Task: estimate the PBEsol+DMFT result for RhPtNiAl3 (P3m1) ((0001) plane strained biaxially by -3%).
Answer: electronic heat capacity coefficient γ 7.146 mJ/(mol K²)

Q: What does PBEsol+DMFT give for MoMn2Al (Fm-3m) ((001) plane strained biaxially by -4.5%, remaining dimensions unchanged)?
A: The electronic heat capacity coefficient γ is 23.520 mJ/(mol K²).

Task: estimate the PBEsol+DMFT result for Al4Co (C2/m).
Answer: electronic heat capacity coefficient γ 3.460 mJ/(mol K²)

Q: What does PBEsol+DMFT give for MoPO5 (C2/c) (at 2 GPa)?
A: The electronic heat capacity coefficient γ is 29.960 mJ/(mol K²).